DFT results

- KSc5Se8 (C2/m, No. 12): r2SCAN+rVV10 volume of the conventional unit cell (Z = 2) 705.0 Å³
- TiPdNiGa (F-43m, No. 216): DFT-LDA volume of the unit cell (16 atoms) 211.2 Å³